First-principles data

formula & symmetry & method & largest atomic magnetic moment [μ_B] & magnetisation μ0M [T] & min(E_non-FM) − EFM [meV per magnetic atom] \\
\hline
V2MoO7 & Cc & r2SCAN+U+rVV10 & 0.89 & 0.22 & 2.2 \\